Calculations on hexagonal Tc-Mn-Os compound TcMn4Os3 (space group P-6m2, no. 187) with DFT-r2SCAN yield a unit-cell volume (Z = 1) of 109.4 Å³. Calculations on rhombohedral O12 Te3 W1 (space group R-3, no. 148) with DFT-r2SCAN yield a unit cell volume (hexagonal axes) of 564.8 Å³ and a number of formula units Z of 3. Calculations on orthorhombic RbCuMn3Te4 (rubidium copper manganese telluride) (space group Imm2, no. 44) with r²SCAN+rVV10 yield a unit cell volume of 506.9 Å³, a number of formula units Z of 2 and a volume per atom of 28.16 Å³. Calculations on Ta3Ga (space group Pm-3n) with HISS yield a volume of the unit cell (8 atoms) of 137.0 Å³. Calculations on orthorhombic Li2InCl3 (lithium indium chloride) (space group Immm, no. 71) with optB86b-vdW yield a unit cell volume (Z = 2) of 265.1 Å³. With DFT-r2SCAN, we obtain for tetragonal N2 O5 Ti4 (space group I4cm, no. 108) a unit cell volume (Z = 8) of 857.2 Å³. Calculations on rhombohedral Ca1 H1 P1 Zn1 (space group R-3m, no. 166) with MACE-MPA-0+D3(BJ) (machine-learned potential) yield a unit-cell volume (hexagonal axes) of 388.2 Å³ and a number of atoms in the cell of 24. With TM, we obtain for Cs2PoI6 (space group Fm-3m) a cell volume V of 1619 Å³, a number of atoms in the cell of 36 and a volume per atom of 44.96 Å³.